DFT results

r2SCAN+rVV10 run on non-crystalline Ge-Te-S (34 at.% Te and 31 at.% S, balance Ge) (remark: a learned potential made the glass; this method failed its lab check; its conductivities tend to be low) finished: 600 K thermal conductivity by the Allen-Feldman (AF) method = 0.148 W/mK
r2SCAN+rVV10 run on non-crystalline SiYON (29.2 at.% Si, 10.8 at.% Y, 31.2 at.% O and 28.8 at.% N) (remark: a learned potential made the glass; this method failed its lab check; its conductivities tend to be low) finished: 600 K thermal conductivity by the Allen-Feldman (AF) method = 1.11 W/mK
r2SCAN+rVV10 run on non-crystalline HfLaON (26.9 at.% Hf, 11.5 at.% La, 42.5 at.% O and 19.1 at.% N) (remark: a learned potential made the glass; this method failed its lab check; its conductivities tend to be low) finished: 600 K thermal conductivity by the Allen-Feldman (AF) method = 0.874 W/mK
r2SCAN+rVV10 run on non-crystalline calcium boron aluminum oxide (Ca0.36B0.35Al0.29O1.32) (remark: a learned potential made the glass; this method failed its lab check; its conductivities tend to be low) finished: 100 K thermal conductivity by the Allen-Feldman (AF) method = 0.462 W/mK, 150 K thermal conductivity by the Allen-Feldman (AF) method = 0.620 W/mK, 200 K thermal conductivity by the Allen-Feldman (AF) method = 0.718 W/mK, 250 K thermal conductivity by the Allen-Feldman (AF) method = 0.782 W/mK, 400 K thermal conductivity by the Allen-Feldman (AF) method = 0.883 W/mK, 500 K thermal conductivity by the Allen-Feldman (AF) method = 0.916 W/mK
r2SCAN+rVV10 run on non-crystalline hafnium scandium zirconium oxide (Hf0.54Sc0.25Zr0.21O1.875) (remark: a learned potential made the glass; this method failed its lab check; its conductivities tend to be low) finished: 600 K thermal conductivity by the Allen-Feldman (AF) method = 1.07 W/mK
r2SCAN+rVV10 run on non-crystalline hafnium lanthanum oxide (Hf0.57La0.43O1.785) (remark: a learned potential made the glass; this method failed its lab check; its conductivities tend to be low) finished: 600 K thermal conductivity by the Allen-Feldman (AF) method = 0.884 W/mK
r2SCAN+rVV10 run on amorphous Ge14S47Se23Te16 (remark: a learned potential made the glass; this method failed its lab check; its conductivities tend to be low) finished: 600 K thermal conductivity by the Allen-Feldman (AF) method = 0.138 W/mK